Computed values

Within HSE06 hybrid DFT, Ag2CdSiS2Se2 [P1] is found to have an average volume per atom of 24.1 Å³ per atom. a rhombohedral CdCl₂(0001)/orthorhombic GeSe(100) heterostructure was studied in r2SCAN+rVV10 with HSE06 band edges, where its valence band lineup (CdCl₂ measured from GeSe) equals -3.89 eV and its conduction band lineup (CdCl₂ measured from GeSe) equals -0.36 eV.